| formula | space group | functional | magnetic moment [μB/formula unit] |
|---|---|---|---|
| Nb3Re3Si2B | P-62m, #189 | DFT (r2SCAN) | 0.00 |
| BiMnO3 | R3m | LDA+U | 4.0 |